First-principles data

W2MoSi6 (space group C222) by DFT-PBE => cell volume (Z = 2) 244.0 Å³, volume per atom 13.56 Å³
TiZrRb4As4 (space group I222, orthorhombic) by DFT (r2SCAN) => unit cell volume 713.5 Å³, number of formula units Z 2, volume per atom 35.68 Å³
BaAl2TiO6 (space group R32) by rigid-ion Morse (force field) => conventional cell volume (hexagonal axes) 335.9 Å³, number of formula units Z 3
TaCrAl10 (space group P312) by PET-OMat-S (machine-learned potential) => volume of the conventional unit cell (12 atoms) 187.0 Å³, volume per atom 15.58 Å³
La4O4SSe (space group P2/m) by SevenNet-0 (machine-learned potential) => volume of the unit cell (Z = 1) 204.2 Å³
Cd2AgTlSe4 (space group Cm, monoclinic) by DFT (r2SCAN) => volume of the conventional unit cell 464.3 Å³, number of atoms in the cell 16, volume per atom 29.02 Å³
hexagonal close-packed sodium by DFT (LDA) => unit cell volume (2 atoms) 66.64 Å³
ScBiTe3 (space group R3m, rhombohedral) by r²SCAN+rVV10 => unit cell volume (hexagonal axes) 484.1 Å³, number of formula units Z 3